Computed values

At the r2SCAN level, Na6CdO4 [P42/nmc, no. 137] (temp. 300 K) shows an upper cut-off frequency enclosing 50% of the integrated spectral thermal conductivity κ(ω) of 49 cm⁻¹ and an upper cut-off frequency enclosing 90% of the integrated spectral thermal conductivity κ(ω) of 171 cm⁻¹.
At the PBEsol level, MnW5 [Cmmm] (spins alternating (110) planes) shows a net magnetic moment μ of 0.00 μB per atom.
At the SevenNet-0 (machine-learned potential) level, CaPdSi2Ge [I4mm, no. 107] shows a mean atomic volume of 19.0 Å3/atom.
According to r2SCAN, Ti5Os [C2/m, no. 12] has a net magnetic moment μ of 0.00 μB per atom.